According to DFT (r2SCAN), Rb2TlNpF8 (I-4m2) has a calculated VBM–CBM gap of 0.79 eV.

At the r²SCAN+rVV10 level, BaSn3S4 (Pm) shows a calculated VBM–CBM gap of 1.01 eV.

According to DFT (r2SCAN), HfTaFe2 (Fm-3m) has a calculated VBM–CBM gap of 0.00 eV.

At the DFT (r2SCAN) level, a (100)-oriented surface of orthorhombic F$_{7}$RbTl$_{2}$ (No. 65) (3.4 Å thick) shows a calculated VBM–CBM gap of 2.52 eV.

According to hybrid DFT (HSE06), Ca3ZnSn2 (Pnma) has a calculated VBM–CBM gap of 0.00 eV.

At the hybrid DFT (HSE06) level, AmMgH4 (Cmc21) shows a calculated VBM–CBM gap of 0.20 eV.

At the DFT (LDA) level, tetragonal Al$_{3}$CaFe$_{2}$ (No. 123) (+1.12% shear, axes [110] and [001]) shows a calculated VBM–CBM gap of 0.00 eV.

According to DFT (PBEsol), triclinic MnMo$_{2}$O$_{8}$Zn (No. 2) (m/n superlattice, m = 2, n = 2) has a calculated VBM–CBM gap of 0.33 eV.

At the hybrid DFT (HSE06) level, monoclinic CaCr$_{2}$O$_{7}$ (No. 4) shows a calculated VBM–CBM gap of 3.72 eV.

According to r²SCAN+D3(BJ)-ATM, cubic C (No. 227) (+3.38% shear, axes [001] and [110]) has a calculated VBM–CBM gap of 4.26 eV. Measurements on unstrained C (diamond, Fd-3m) find a band gap of 5.4 eV (0 K).

According to hybrid DFT (HSE06), HfZr4N4 (I4/m) has a calculated VBM–CBM gap of 0.00 eV.

According to B3LYP, α-BeO$_{4}$S has a calculated VBM–CBM gap of 9.17 eV.

According to optB88-vdW, hexagonal AuGaHf (No. 189) has a calculated VBM–CBM gap of 0.00 eV.

At the hybrid DFT (HSE06) level, monoclinic Al$_{5}$CoNiTi$_{4}$ (No. 6) ((010)-plane biaxial strain: -3%) shows a calculated VBM–CBM gap of 0.00 eV.

According to rSCAN, hexagonal AsLiSr (No. 187) has a calculated VBM–CBM gap of 0.97 eV.

According to hybrid DFT (HSE06), monoclinic C$_{15}$H$_{13}$Cl$_{2}$N$_{5}$Zn (No. 15) has a calculated VBM–CBM gap of 3.53 eV.

At the hybrid DFT (HSE06) level, orthorhombic ordered Cs$_{0.25}$K$_{0.75}$Br (No. 65) shows a calculated VBM–CBM gap of 5.51 eV.

According to DFT (r2SCAN), hexagonal CuMg$_{3}$PtRhY$_{3}$ (No. 174) has a calculated VBM–CBM gap of 0.00 eV.

According to r²SCAN+rVV10, triclinic Cl$_{8}$Cs$_{3}$Pu$_{2}$ (No. 2) has a calculated VBM–CBM gap of 0.21 eV.

According to r²SCAN+rVV10, monoclinic Cd$_{3}$ClI$_{2}$P (No. 6) has a calculated VBM–CBM gap of 1.61 eV.

At the hybrid DFT (HSE06) level, tetragonal CuPPt$_{5}$ (No. 123) ((001)-plane biaxial strain: +0.75%) shows a calculated VBM–CBM gap of 0.00 eV.

At the hybrid DFT (HSE06) level, Sc2S2Te (Cm) shows a calculated VBM–CBM gap of 0.68 eV.

According to DFT (r2SCAN), hexagonal CoIn$_{2}$Ti$_{6}$ (No. 189) has a calculated VBM–CBM gap of 0.00 eV.

At the DFT (r2SCAN) level, monoclinic LiP$_{2}$Pt$_{8}$ (No. 12) shows a calculated VBM–CBM gap of 0.00 eV.